Calculated properties

## Ag2CdO4 (I41/a)
DFT-r2SCAN results
first moment of the normalized silver partial phonon density of states: 206 cm⁻¹
first moment of the normalized cadmium partial phonon density of states: 111 cm⁻¹
first moment of the normalized oxygen partial phonon density of states: 426 cm⁻¹

## Mg3MnS4 (P2/c)
DFT-r2SCAN results
first moment of the normalized magnesium partial phonon density of states: 222 cm⁻¹
first moment of the normalized manganese partial phonon density of states: 132 cm⁻¹
first moment of the normalized sulfur partial phonon density of states: 228 cm⁻¹

## Ga2O7Si2 (P21/c)
DFT-r2SCAN results
first moment of the normalized gallium partial phonon density of states: 237 cm⁻¹
first moment of the normalized silicon partial phonon density of states: 598 cm⁻¹
first moment of the normalized oxygen partial phonon density of states: 525 cm⁻¹